{"formula": "ErNi2P2", "sg": "I4/mmm", "xc": "r2SCAN", "distance to the convex hull [meV per atom]": 0.0, "electronic density of states at the Fermi level N(EF) [per eV per atom]": 0.29, "unrenormalised electronic heat capacity coefficient [mJ/(mol K²)]": 3.35, "ρ_calc [g/cm^3]": 8.43}